DFT results

monoclinic Nb4Ir3Pt [P2/m] (at p = 7.5 GPa) was studied in DFT (r2SCAN), where its longest distance from Pt to its first shell of neighbours equals 2.826 Å and its change in volume equals -2.604 %.